At the r²SCAN level, rhombohedral AlBaMg2Zn4 (R-3m) shows a ΔE_f of -0.1 eV atom⁻¹.

According to r²SCAN+U, CoFe2(AsO4)2(OH)2·4H2O (P21/c) has an energy above the ground-state hull of 0.0 meV/atom and a crystal density of 3.34 g/cm3.